We ran ΔSCF with r2SCAN on hBN with C on B(0,-1) B(1,-1) B(1,1) N(0,-2) N(0,0) N(1,0) and found that its T$_1$ energy above the ground state is 1.44 eV.